{"compound": "Co2 Pa1 Zn1", "space_group": "P63/mmc", "method": "DFT-r2SCAN", "incompressibility [GPa]": 97}